## Rb$_{3}$CaF$_{6}$ (#2)
r2SCAN shifted to the HSE06 gap results
calculated absorption onset relative to the band gap: 0.13 eV
energy at which direct absorption first reaches 10 per micrometre: 2.68 eV
direct contribution to the absorption coefficient at 589 nm: 0.00 per μm
ideal PCE at 0.5 μm absorber thickness (direct transitions only): 9.3 %

## Zn$_{5}$Al (#12)
r²SCAN results
electric field gradient V$_{zz}$ at Al: 0.48 ×10²¹ V/m²
electric field gradient asymmetry η at the aluminum nucleus: 0.93
modulus of the aluminum nuclear quadrupole coupling e²Qq/h: 1.69 MHz
highest nuclear quadrupole resonance frequency of aluminum: 0.453 MHz